Compound & Symmetry & Case & Theory & Remark & Result \\
\hline
α-AgGaO2 & R-3m & - & LDA & - & lowest zone-centre optic mode frequency (negative when imaginary) 88.45 cm-1 \\
monoclinic hafnium oxide & - & substitutional magnesium on the hafnium site next to substitutional tantalum on the hafnium site & PBE0 & - & Eb (positive if bound) for Mg_Hf′′ + Ta_Hf• -> (Mg_Hf–Ta_Hf)′ 0.61 eV; Eb (positive if bound) for Mg_Hf′′ + Ta_Hf× -> (Mg_Hf–Ta_Hf)′′ 0.12 eV; Eb (positive if bound) for Mg_Hf′′ + Ta_Hf′ -> (Mg_Hf–Ta_Hf)′′′ -0.33 eV \\
HfCrAl5 & P4/mmm, #123 & - & r2SCAN & - & magnitude of CQ(Cr) 1.73 MHz; position of the highest-frequency peak in the chromium NQR spectrum 0.867 MHz \\
NiPSe & P21/c, #14 & - & r2SCAN & - & total magnetic moment per atom 0.00 μB per atom \\
zinc-blende gallium arsenide & - & tellurium–vacancy pair moving on the arsenic sublattice, q = -2 & HSE06 & - & migration barrier for 3D percolation 3.16 eV; energy at the top of the highest solute-atom jump 3.02 eV \\
BaCaPdAl & R3m, #160 & - & r²SCAN+rVV10 & - & zz component of the Ba electric-field-gradient tensor in its principal axis system -9.11 ×10²¹ V/m²; asymmetry parameter of the electric field gradient at Ba 0.00; magnitude of CQ(Ba) 52.0 MHz; position of the highest-frequency peak in the barium NQR spectrum 26.0 MHz; zz component of the Ca electric-field-gradient tensor in its principal axis system 0.25 ×10²¹ V/m²; asymmetry parameter of the electric field gradient at Ca 0.00 \\
La2Rh4CuP3 & P-4m2, #115 & - & r2SCAN & - & bulk modulus K 162 GPa \\
melilite-type Sr2ZnGe2OS6 & - & - & r2SCAN & - & zz component of the Sr electric-field-gradient tensor in its principal axis system 2.18 ×10²¹ V/m²; asymmetry parameter of the electric field gradient at Sr 0.98; magnitude of CQ(Sr) 16.1 MHz; position of the highest-frequency peak in the strontium NQR spectrum 2.46 MHz; zz component of the Zn electric-field-gradient tensor in its principal axis system -0.95 ×10²¹ V/m²; asymmetry parameter of the electric field gradient at Zn 0.00 \\
EuBi2O4Cl & P4/mmm, #123 & - & r2SCAN & - & ∂Eg/∂p 10.4 meV/GPa; theoretical V(dE_g/dV) -0.70 eV; theoretical dE_g^dir/d ln V -0.70 eV; d ln M/d ln V 0.05; bulk modulus (K) 67.3 GPa \\
Sr2V3O8(OH) & P21/m, #11 & - & r²SCAN+U & - & effective mass of electrons along the crystallographic b axis 7.4 m0; electron effective mass along c 20 m0 \\
CuMg14VO16 & Pmmm & - & r²SCAN+U & - & transport spin polarization -27 % \\
Rb6H2ICl3 & C2/m, #12 & - & r²SCAN+rVV10 & - & volume per atom 35.5 Å³ per atom \\
CuIn5Te8 & C2, #5 & - & r²SCAN+rVV10 & - & total magnetic moment per atom 0.00 μB per atom \\
Li4WO5 & P-1, #2 & substitutional fluorine on the oxygen site, 2i site at (0.28, 0.01, 0.25) & r²SCAN with HSE06 band edges & further charges may be stable & ZPL energy for hole capture by the 0 charge state 3.92 eV; lattice relaxation energy for hole capture by the 0 charge state 1.29 eV; average phonon energy for hole capture in charge state 0 69 meV; lower bound on the electron–phonon coupling strength (Huang–Rhys S) for hole capture at defect charge 0 18.7; ΔEb (classical, nonradiative hole capture, q = 0) 1.33 eV; luminescence peak if a centre of charge 0 captures a hole radiatively 2.62 eV \\
orthorhombic Hf3AlN(001) on top of hexagonal InGaO3(0001) & - & - & r²SCAN+rVV10 & this method failed a lab check: work of separation & work per unit area to separate the interface into two free surfaces 3.63 J/m² \\
Tl3Y3UTe8 & R-3m, #166 & - & r²SCAN+rVV10 & - & average atomic basin volume of thallium from Bader analysis 32.4 Å^3; average atomic basin volume of yttrium from Bader analysis 16.5 Å^3; average atomic basin volume of uranium from Bader analysis 22.9 Å^3; average atomic basin volume of tellurium from Bader analysis 45.7 Å^3 \\
LiCuSc2S4 & I-42m, #121 & lattice parameters set to LiCuSc2Se4 values & optB88-vdW & without LO-TO splitting & top zone-centre optical mode 298 cm-1 \\
CaPb2O2Cl2 & - & neutral Cl vacancy in a sheet, 35-atom cell & TASK & - & net μ_spin per cell 1 μB; maximum local spin moment 0.221 μB \\
Sc2GeO5 & C2/c, #15 & p-type transport & HSE06+SOC & - & (S²σ/τ)_max at room temperature 10 ×10¹⁰ W/(m K² s); (S²σ/τ)_max at T = 600 K 9.2 ×10¹⁰ W/(m K² s) \\
double perovskite Ba2LuBiO6 & - & - & r2SCAN & - & ΔHf -2.67 eV per atom \\
HfGe2O6 & C2/c, #15 & small hole polaron & r2SCAN & - & polaron stabilization energy 0.87 eV; level position above the VBM 2.86 eV; lattice distortion energy 1.99 eV; hopping activation energy Ea 0.31 eV \\
C10H6BrNO2 & P-1, #2 & - & r²SCAN+rVV10 & - & me* 3.70 m0 \\
Ti5MnIr6 & Immm, #71 & - & r2SCAN & - & elastic tensor component C11 336 GPa; elastic tensor component C12 170 GPa; elastic tensor component C13 181 GPa; elastic tensor component C22 374 GPa; elastic tensor component C23 177 GPa; elastic tensor component C33 345 GPa \\
a-Si0.62C0.38 (mass density 2.280 g cm⁻³) & - & - & r²SCAN with HSE06's shift & a learned potential made the glass; this method failed a lab check: refractive index & n at 633 nm 3.152 \\